{"compound": "orthorhombic SrPd5P3", "space_group": "#63", "method": "DFT (r2SCAN)", "volume of the unit cell (36 atoms) [Å³]": 612.0}
{"compound": "tetragonal ordered HgGe0.5Si0.5P2", "space_group": "#82", "method": "DFT (r2SCAN)", "volume of the unit cell (16 atoms) [Å³]": 348.2}
{"compound": "Sc6NiTe2", "space_group": "P-62m", "method": "DFT (PBEsol)", "volume of the unit cell (9 atoms) [Å³]": 188.4}
{"compound": "orthorhombic H4CoO2Cl2", "space_group": "#71", "method": "DFT (r2SCAN)", "remark": "doubtful: the cell's symmetry or starting geometry may have kept it from a lower structure", "volume of the unit cell [Å³]": 237.7, "number of formula units Z": 2}
{"compound": "orthorhombic GaSbSe3", "space_group": "#71", "method": "DFT (PBE)", "volume of the unit cell (Z = 4) [Å³]": 490.1}
{"compound": "CdPbSe2", "space_group": "P4/mmm", "method": "SCAN+rVV10", "volume of the unit cell [Å³]": 103.4, "number of atoms in the cell": 4}
{"compound": "Ta2Mo5Co", "space_group": "Pmmm", "method": "PET-OMat-S (machine-learned potential)", "volume of the unit cell (Z = 1) [Å³]": 126.0}
{"compound": "tetragonal Ag16Mg7SbO32", "space_group": "#82", "method": "DFT (r2SCAN)", "volume of the unit cell (112 atoms) [Å³]": 1290, "volume per atom [Å³]": 11.52}
{"compound": "tetragonal YPd15Sn4", "space_group": "#123", "method": "DFT (r2SCAN)", "volume of the unit cell [Å³]": 325.8, "number of formula units Z": 1, "volume per atom [Å³]": 16.29}
{"compound": "orthorhombic CaZn2", "space_group": "#74", "method": "DFT (LDA)", "volume of the unit cell [Å³]": 228.6, "number of atoms in the cell": 12}
{"compound": "orthorhombic La2Ag3Au4", "space_group": "#69", "method": "DFT (r2SCAN)", "volume of the unit cell [Å³]": 777.6, "number of formula units Z": 4}
{"compound": "orthorhombic Sc7GaN8", "space_group": "#65", "method": "PET-OMat-S (machine-learned potential)", "volume of the unit cell [Å³]": 363.5, "number of formula units Z": 2}